Calculated properties

With r2SCAN+rVV10, we obtain for the cubic SrMg(110)/cubic SrF2(110) interface a smallest cross-interface atomic separation of 2.56 angstrom and an interfacial dipole of 2.23 eV.
With r2SCAN+rVV10, we obtain for a-Ge–Sb–Se (18 at.% Ge, 26 at.% Sb and 56 at.% Se) (remark: a learned potential made the glass) a harmonic specific heat at 500 K of 0.276 J/g·K and a harmonic specific heat at 600 K of 0.277 J/g·K.
With r²SCAN, we obtain for Th2Pd2In (P4/mbm) a root-mean-square displacement of Th along one axis at 298 K of 0.086 angstrom, a root-mean-square displacement of Pd along one axis at 298 K of 0.100 angstrom and a root-mean-square displacement of In along one axis at 298 K of 0.103 angstrom.
Calculations on SnPdS4 (C2/m) with r2SCAN+rVV10 yield a band gap pressure coefficient of -106 meV/GPa, a calculated derivative of the band gap with respect to ln V of 3.74 eV and a modulus of hydrostatic compression of 35.3 GPa.
With r²SCAN, we obtain for NiSmB4 (I4/mmm) a reflectivity (450 nm) of 41 %, a reflectivity (550 nm) of 47 %, a reflectivity (633 nm) of 48 % and a reflectivity (650 nm) of 49 %.
Calculations on Co2Ni4AlGe5 (I4/mmm) with r²SCAN (remark: without LO-TO splitting) yield a highest optical phonon frequency at Γ of 298 1/cm.
Calculations on FeRu2LaO6 (R3) with PET-OMat-S (machine-learned potential) yield a mean atomic volume of 11.9 Å3/atom.
With r2SCAN+rVV10, we obtain for amorphous Sb38As20Te42 (remark: a learned potential made the glass) a mass density of 5.78 g cm⁻³.
With r²SCAN, we obtain for MgAu8In2 (C2/m) a mean atomic volume of 18.2 Å3/atom.
With r2SCAN+D3(BJ), we obtain for an atomically thin sheet of TaZr3Se8 (C2/m) (1-layer) an energy of cleavage of 0.38 J m⁻².
Calculations on SnIrV (F-43m) with r²SCAN yield a directionally averaged hole effective mass (harmonic mean) of 0.887 m_e.
Calculations on a F_i center in TeOF2 (P21) with DD-RSH-CAM yield a (+1/−1) CTL above the VBM of 3.53 eV and a (+1/−1) CTL below the CBM of 3.93 eV.
Calculations on AlZn2AgSe4 (I-42m) (at a temperature of 300 K) with r²SCAN yield a lattice thermal conductivity along the a axis within a single 100 nm grain of 1.9 W/(m·K), a b-axis κ_ph within one 100 nm crystallite of 1.9 W/(m·K) and a lattice thermal conductivity κ_L of an individual 100 nm crystallite along the c axis of 1.5 W/(m·K).
Calculations on Mo5O12F3 (P1) with r2SCAN+U yield a density-of-states mass of conduction electrons of 2.3 m_e, an effective density of states at the conduction band edge at 300 K of 9e+19 per cm³, an energy distance to the next-lowest conduction band with the same spin orientation of 0.14 eV, a hole mass of 1.0 m_e, a m*_DOS,h of 3.5 m_e and an effective density of states in the valence band at 300 K of 1.6e+20 per cm³.
Calculations on VKS2 (R3m) with PBEsol yield a magnetization M of 0.50 μB/atom.
With r2SCAN+rVV10, we obtain for SnScTe3 (P21/m) an interband part of Im ε(ω) at a photon energy of 3 eV of 13 and an interband part of Im ε(ω) at a photon energy of 5 eV of 8.0.